Simulation summary

## PbGeCl2F2 (Cm)
r2SCAN results
mass density: 5.25 g/cm3
energy above the convex hull of competing phases: 19 meV atom⁻¹
cohesive energy (E_coh): 3.63 eV/atom